Q: What does r2SCAN give for BaBi2O6 [P-31m] (at a temperature of 600 K)?
A: The percentage ratio of third-order to harmonic forces under classical thermal sampling is 22, the four-phonon percentage of the total scattering rate of heat-carrying phonons is 12 and the 100 × κ_C/(κ_P + κ_C) is 11.

Q: What does r2SCAN give for MoGe2 [Pnma] (at 600 K)?
A: The percentage ratio of third-order to harmonic forces under classical thermal sampling is 17, the four-phonon percentage of the total scattering rate of heat-carrying phonons is 10 and the 100 × κ_C/(κ_P + κ_C) is 4.

Q: What does r2SCAN give for PtN2 (platinum pernitride) [Pa-3] (at a temperature of 300 K)?
A: The percentage ratio of third-order to harmonic forces under classical thermal sampling is 8, the four-phonon percentage of the total scattering rate of heat-carrying phonons is 2 and the 100 × κ_C/(κ_P + κ_C) is 0.00.

Task: estimate the r2SCAN result for Sr2Re6S11 [R-3c] (at a temperature of 600 K).
Answer: percentage ratio of third-order to harmonic forces under classical thermal sampling 17, four-phonon percentage of the total scattering rate of heat-carrying phonons 22 and 100 × κ_C/(κ_P + κ_C) 17

Q: What does r2SCAN give for AgCr4SnSe8 [F-43m] (at a temperature of 300 K)?
A: The percentage ratio of third-order to harmonic forces under classical thermal sampling is 19, the four-phonon percentage of the total scattering rate of heat-carrying phonons is 7 and the 100 × κ_C/(κ_P + κ_C) is 5.

Q: What does r2SCAN give for InAlRuO6 [P-31c] (at 600 K)?
A: The percentage ratio of third-order to harmonic forces under classical thermal sampling is 21, the four-phonon percentage of the total scattering rate of heat-carrying phonons is 8 and the 100 × κ_C/(κ_P + κ_C) is 12.

Task: estimate the r2SCAN result for YMoN3 [Cmcm] (at a temperature of 600 K).
Answer: percentage ratio of third-order to harmonic forces under classical thermal sampling 18, four-phonon percentage of the total scattering rate of heat-carrying phonons 7 and 100 × κ_C/(κ_P + κ_C) 6

Task: estimate the r2SCAN+rVV10 result for MgSnSb2 [I-42d] (at 300 K).
Answer: percentage ratio of third-order to harmonic forces under classical thermal sampling 20, four-phonon percentage of the total scattering rate of heat-carrying phonons 20 and 100 × κ_C/(κ_P + κ_C) 1

Task: estimate the r2SCAN result for B2 TiRu [Pm-3m] (at 300 K).
Answer: percentage ratio of third-order to harmonic forces under classical thermal sampling 9, four-phonon percentage of the total scattering rate of heat-carrying phonons 6 and 100 × κ_C/(κ_P + κ_C) 0.00

Q: What does r2SCAN give for BaAg2O4 [I41/a] (at a temperature of 300 K)?
A: The percentage ratio of third-order to harmonic forces under classical thermal sampling is 16, the four-phonon percentage of the total scattering rate of heat-carrying phonons is 4 and the 100 × κ_C/(κ_P + κ_C) is 3.

Task: estimate the r2SCAN result for junitoite (CaZn2Si2O7·H2O) (at a temperature of 300 K).
Answer: percentage ratio of third-order to harmonic forces under classical thermal sampling 16

Task: estimate the r2SCAN result for Sr2Ta2O7 (strontium pyrotantalate) [C2/m] (at a temperature of 300 K).
Answer: percentage ratio of third-order to harmonic forces under classical thermal sampling 15, four-phonon percentage of the total scattering rate of heat-carrying phonons 15 and 100 × κ_C/(κ_P + κ_C) 8

Q: What does r2SCAN+U give for monoclinic lanthanum nickel manganite (at a temperature of 300 K)?
A: The percentage ratio of third-order to harmonic forces under classical thermal sampling is 14, the four-phonon percentage of the total scattering rate of heat-carrying phonons is 8 and the 100 × κ_C/(κ_P + κ_C) is 11.

Task: estimate the r2SCAN result for Ba2RhTaO6 [P63/mmc] (at a temperature of 600 K).
Answer: percentage ratio of third-order to harmonic forces under classical thermal sampling 20, four-phonon percentage of the total scattering rate of heat-carrying phonons 11 and 100 × κ_C/(κ_P + κ_C) 24

Task: estimate the r2SCAN+U result for BaCuFeF7 [Cc] (at a temperature of 300 K).
Answer: percentage ratio of third-order to harmonic forces under classical thermal sampling 20, four-phonon percentage of the total scattering rate of heat-carrying phonons 11 and 100 × κ_C/(κ_P + κ_C) 35

Task: estimate the r2SCAN result for Sr2MgPtO6 [R-3] (at a temperature of 300 K).
Answer: percentage ratio of third-order to harmonic forces under classical thermal sampling 16, four-phonon percentage of the total scattering rate of heat-carrying phonons 24 and 100 × κ_C/(κ_P + κ_C) 18

Q: What does r2SCAN give for Sr3TeO6 [P21/c] (at 300 K)?
A: The percentage ratio of third-order to harmonic forces under classical thermal sampling is 14, the four-phonon percentage of the total scattering rate of heat-carrying phonons is 18 and the 100 × κ_C/(κ_P + κ_C) is 19.

Task: estimate the r2SCAN result for Mg2Pt3O8 [C2/m] (at a temperature of 300 K).
Answer: percentage ratio of third-order to harmonic forces under classical thermal sampling 13, four-phonon percentage of the total scattering rate of heat-carrying phonons 4 and 100 × κ_C/(κ_P + κ_C) 1

Q: What does r2SCAN give for monoclinic Ga2S3 [Cc] (at 300 K)?
A: The percentage ratio of third-order to harmonic forces under classical thermal sampling is 17, the four-phonon percentage of the total scattering rate of heat-carrying phonons is 11 and the 100 × κ_C/(κ_P + κ_C) is 1.

Task: estimate the r2SCAN result for LaAsO4 [I41/a] (at 300 K).
Answer: percentage ratio of third-order to harmonic forces under classical thermal sampling 15, four-phonon percentage of the total scattering rate of heat-carrying phonons 3 and 100 × κ_C/(κ_P + κ_C) 4

Q: What does r2SCAN give for CuSb3(PO4)6 [R3] (at a temperature of 300 K)?
A: The percentage ratio of third-order to harmonic forces under classical thermal sampling is 13, the four-phonon percentage of the total scattering rate of heat-carrying phonons is 31 and the 100 × κ_C/(κ_P + κ_C) is 28.

Q: What does r2SCAN+rVV10 give for Ba2Ge2Se5 [Pnma] (at 600 K)?
A: The percentage ratio of third-order to harmonic forces under classical thermal sampling is 29, the four-phonon percentage of the total scattering rate of heat-carrying phonons is 12 and the 100 × κ_C/(κ_P + κ_C) is 29.

Task: estimate the r2SCAN+rVV10 result for Ba2MnTe3 [Pnma] (at 300 K).
Answer: percentage ratio of third-order to harmonic forces under classical thermal sampling 22, four-phonon percentage of the total scattering rate of heat-carrying phonons 9 and 100 × κ_C/(κ_P + κ_C) 10

Q: What does r2SCAN give for Ba3SrCa2W2O12 [P1] (at a temperature of 300 K)?
A: The percentage ratio of third-order to harmonic forces under classical thermal sampling is 15, the four-phonon percentage of the total scattering rate of heat-carrying phonons is 21 and the 100 × κ_C/(κ_P + κ_C) is 43.